DFT results

HSE06 run on LaZnPS in R-3m finished: calculated band gap = 0.9 eV